Simulation summary

Crystal & Space group & Method & Remark & Result \\
\hline
Zn$_4$MnHf$_5$ & P4/mmm & r2SCAN & - & total magnetization per formula unit 0.00 μB \\
MnK$_2$H$_5$ & P4/mmm & HISS & not the ground state & total spin moment 0.00 μB/formula unit \\
Mn$_3$Nb$_3$Ge$_2$Si & P$\bar{6}$2m & r2SCAN & - & total magnetic moment 0.00 μB per formula unit \\
W$_2$TaSi$_6$ & C222 & r2SCAN & - & magnetic moment 0.00 μB/formula unit \\
VTi$_3$S$_6$Se$_2$ & P3m1 & HSEsol & another spin order may be lower & total magnetization per formula unit 1.00 μB \\
Ti$_5$La$_4$Si$_4$O$_{22}$ & C2/m & r2SCANh & - & net moment per formula unit 2.00 μB \\
GaCr$_2$C & C2/m & LDA & another spin order may be lower & M$_{tot}$ 1.66 μB per formula unit \\
Fe2AgGe & P-1 & r2SCAN & the magnetic order is undecided & net magnetic moment 4.98 μB/formula unit \\
TiAgF$_6$ & P$\bar{1}$ & r2SCAN+U+rVV10 & - & magnetic moment 0.00 μB/formula unit \\
KF$_3$ & I4/mcm & r2SCAN & - & magnetic moment 0.00 μB per formula unit \\
Pt$_3$MgNa$_2$ & P6$_3$/mmc & r2SCAN & - & magnetic moment 0.00 μB per formula unit \\
CdNa$_2$O$_2$ & Pccn & r2SCAN & - & total spin moment 0.00 μB/formula unit \\
Al$_9$Ni$_3$Gd & R32 & PBE+U & - & total spin moment 0.00 μB per formula unit \\
Lu6WO12 & R-3 & r2SCAN & - & total magnetic moment per formula unit 0.00 μB \\
V$_3$Cr$_2$Se$_6$ & C2/m & r2SCAN & - & total spin moment 0.00 μB/formula unit \\
PdAgTl$_2$Cl$_6$ & I4/m & r2SCAN+rVV10 & - & magnetic moment 0.76 μB/formula unit \\
MoMnS$_4$Cl & P4/nmm & rVV10 & - & total magnetic moment 0.00 μB/formula unit \\
Cu2MnIn & Fm-3m & SCAN & - & magnetic moment 4.05 μB/formula unit \\
Cu$_2$Co$_3$Fe & P2/m & optB86b-vdW & another spin order may be lower & total magnetization per formula unit 7.19 μB \\
Al$_3$NbSc$_6$ & P2$_1$/m & r2SCAN & - & net magnetic moment 0.6 μB per formula unit \\
FeAl2Se4 & I-4 & r2SCAN & - & M$_{tot}$ 0.00 μB per formula unit \\
NaPF$_6$ & R$\bar{3}$ & HSE06 & - & total magnetic moment per formula unit 0.00 μB \\
ThCr2Si2-type Co$_2$PrSi$_2$ & - & r2SCAN & 4f moments left out & net moment per formula unit 0.00 μB \\
NiCoYP$_2$ & I$\bar{4}$m2 & r2SCAN & - & M$_{tot}$ 0.00 μB per formula unit \\
InPd$_2$Ho$_6$ & Immm & r2SCAN & 4f moments left out & net moment 0.00 μB/formula unit \\
Li2FeSnO4 & C2/c & r2SCAN+U & - & net magnetic moment 0.00 μB per formula unit \\
SrReTeO6 & P312 & PBEsol & another spin order may be lower & total magnetization per formula unit 1.00 μB \\
Sn$_3$La$_4$Sb$_8$ & Amm2 & r2SCAN+rVV10 & - & total magnetic moment per formula unit 0.00 μB \\
V-phase Ni$_4$Nb$_4$Si$_7$ & - & r2SCAN & - & total spin moment 0.00 μB/formula unit \\
VWS₃Se & P3m1 & SCAN & another spin order may be lower & net moment per formula unit 0.93 μB \\
Ti$_2$CrSe$_4$ & C2/m & r2SCAN & - & magnetic moment per formula unit 5.99 μB \\
SnBa$_8$O$_6$ & Amm2 & r2SCAN & - & magnetic moment 0.00 μB per formula unit \\